{"compound": "tetragonal ScPtZn2", "space_group": "#123", "method": "DFT (r2SCAN)", "bulk modulus [GPa]": 121}
{"compound": "CaNi4O6", "space_group": "Cmcm", "method": "r²SCAN+U", "bulk modulus [GPa]": 170}